First-principles data

Task: estimate the PET-OMat-S (machine-learned potential) result for CaMgSi2P4 in I-4, tetragonal.
Answer: conventional cell volume (Z = 2) 343.3 Å³ and volume per atom 21.46 Å³

Q: What does PBEsol give for Fe3Au in Pm-3m?
A: The conventional cell volume is 50.76 Å³, the number of formula units Z is 1 and the volume per atom is 12.69 Å³.

Q: What does r2SCAN give for Ti5Nb2Pt in I4/mmm, tetragonal?
A: The conventional cell volume (16 atoms) is 266.1 Å³.

Q: What does HSE06 give for SrGa2O4 in I-4, tetragonal?
A: The conventional cell volume (Z = 2) is 214.9 Å³ and the volume per atom is 15.35 Å³.

Q: What does r²SCAN+rVV10+SOC give for LaNiAl in P-62m, hexagonal?
A: The conventional cell volume is 178.2 Å³ and the number of formula units Z is 3.

Q: What does PBEsol give for CsRbK2Cl4 in P2/m, monoclinic?
A: The conventional cell volume is 273.0 Å³, the number of formula units Z is 1 and the volume per atom is 34.13 Å³.

Task: estimate the r²SCAN+U result for NiCr2ZrO6 in Pca21, orthorhombic.
Answer: conventional cell volume (Z = 4) 404.8 Å³

Q: What does r2SCAN give for MgCoNi5Ge in Immm, orthorhombic?
A: The conventional cell volume (Z = 2) is 182.7 Å³ and the volume per atom is 11.42 Å³.

Q: What does r2SCAN give for NaBH4 in R3?
A: The conventional cell volume (hexagonal axes) is 189.2 Å³ and the number of formula units Z is 3.

Q: What does MACE-MPA-0 (machine-learned potential) give for Zr4AgCu in Cmmm, orthorhombic?
A: The conventional cell volume is 246.3 Å³ and the number of atoms in the cell is 12.

Task: estimate the r²SCAN+rVV10 result for PtAu2 in P-3m1, trigonal.
Answer: conventional cell volume (3 atoms) 49.63 Å³ and volume per atom 16.54 Å³

Task: estimate the PBE result for Mo2CrAs in I222, orthorhombic.
Answer: conventional cell volume (Z = 8) 473.0 Å³